chalcopyrite CuGaTe2, ε_[100] = +1%, uniaxial
functional: PET-OMat-S (machine-learned potential)
lowest optical phonon frequency at Γ (imaginary shown as negative): 53.48 cm^-1

UCuAs2 (P4/nmm)
functional: PET-OMat-S (machine-learned potential)
ΔEf: -0.48 eV/atom

Ca2Rh3As2 (C2/m, no. 12)
functional: r²SCAN
modulus of elasticity in shear: 36.5 GPa
elastic modulus (E): 94.9 GPa
lateral contraction ratio ν: 0.30
ρ: 6.88 g/cc
K: 78.2 GPa
Ranganathan–Ostoja-Starzewski anisotropy index: 0.78

KO3 (I4/mcm, no. 140)
functional: r²SCAN
calculated E_gap: 1.73 eV

L12 ScIr3, isolated Cu solute atom
functional: r²SCAN
solution energy of Cu: 0.48 eV
enthalpy of solution of Cu at saturation: 0.48 eV
ΔV_rel(Cu): -1.5 Å^3
enthalpy of solution at saturation relative to that from the pure element: 0.00 eV

SrAgGa2 (R-3m, no. 166)
functional: r²SCAN
Ga-site Vzz: 0.90 ×10²¹ V/m²
Ga quadrupolar asymmetry parameter ηQ: 0.00
Ga NQCC (absolute value): 3.72 MHz
position of the highest-frequency peak in the gallium NQR spectrum: 1.86 MHz

tetragonal tungsten monoboride (001)/orthorhombic CsS(011) interface
functional: r²SCAN+rVV10 with HSE06 band edges
remark: this method failed a lab check: a barrier's change between two metals on one substrate
n-SBH: 2.16 eV
p-SBH: 0.54 eV

TiWMoCo (Imm2, no. 44)
functional: HSE06
density of states within about 0.4 eV of the Fermi energy: 0.565 states/eV per atom
spin polarisation in the vicinity of the Fermi level: 20.36 %
largest local magnetic moment (spin contribution): 1.937 Bohr magnetons

PdSiF6 (R-3, no. 148), for T = 300 K
functional: r²SCAN
lattice thermal conductivity κL in the a direction: 7.5 W/m·K
κL,b: 7.5 W/m·K
κph ∥ c: 9.5 W/m·K

Cu2CdSiTeSe3 (Cm), P on Si's site
functional: r²SCAN with HSE06 band edges
zero-phonon line energy E_ZPL for capture of a hole by the defect with charge 0: 0.92 eV
Franck–Condon shift for hole capture at charge 0: 0.20 eV
avg. phonon energy (h⁺ capture at q = 0): 19 meV
lower limit of the Huang-Rhys parameter for hole capture at q = 0: 10.6
classical hole capture barrier (q = 0): 0.66 eV
PL band maximum ħω_max for radiative capture of a VBM hole in charge state 0: 0.72 eV

ZrFeNb glass (atomic ratio Zr:Fe:Nb = 69:25:6)
functional: r²SCAN
remark: a learned potential made the glass
mass density: 6.869 g/cc
average atomic coordination: 12.387
mean bond distance: 3.049 Å
ΔEf: 0.112 eV/atom

NbOF3 (Cmcm), at 300 K
functional: r²SCAN+rVV10
cubic anharmonicity of the forces at classical thermal amplitudes as a percentage of the harmonic term: 16
percentage contribution of four-phonon processes to the scattering of heat-carrying phonons: 21
coherence contribution to lattice thermal conductivity in percent: 13

K2MgMnF6 (Fm-3m)
functional: HSE06
calculated E_gap: 5.72 eV

SnAt2 (R-3m, no. 166)
functional: r²SCAN+rVV10+SOC
directional harmonic mean hole mass ⟨1/mh*⟩⁻¹: 0.203 m_0

Hf3Fe2Ga4 (C2/m, no. 12)
functional: r²SCAN
Ga 4p orbital occupancy per atom: 2.4
occupied Ga 4p band centre relative to EF: -3.17 eV

Zr3O3N2 (Cm, no. 8)
functional: r²SCAN
elastic stiffness C11: 318 GPa
elastic stiffness C12: 148 GPa
elastic stiffness C13: 107 GPa
elastic stiffness C22: 305 GPa
elastic stiffness C23: 123 GPa
elastic stiffness C33: 317 GPa